First-principles data

Task: estimate the GGA-PBEsol result for Ti4Mo3Pt in Pmmm.
Answer: lowest optical phonon at the zone centre (negative if imaginary) 96.34 cm⁻¹, electron-phonon coupling constant λ 0.655 and electrons' mean free path at 300 K 3.599 nm